When monoclinic Sr2CdRhO6 in P21/c is calculated with r2SCAN meta-GGA, the heat of formation is -1.82 eV/atom.
When orthorhombic MgMnAlS4 in Imma is calculated with r2SCAN meta-GGA, the heat of formation is -1.23 eV/atom.
When monoclinic MgGeSbAsO8 in Cm is calculated with MACE-MPA-0 (machine-learned potential), the heat of formation is -1.66 eV/atom.
We ran r²SCAN+rVV10 on monoclinic AgGa15Bi8P8 in C2 and found that its heat of formation is -0.15 eV/atom.